Simulation summary

Calculations on BaSnTeO6 in P312 with r2SCAN yield a C11 of 204 GPa, a C12 of 100 GPa, a C13 of 50.6 GPa, a C33 of 105 GPa, a C44 of 34.7 GPa and a C15 of -15.2 GPa.
Calculations on CaCu₂AgAl₂ in #65 with r2SCAN yield a Re(ε) at 633 nm of -6.5 and an imaginary part of the dielectric function at 633 nm of 11.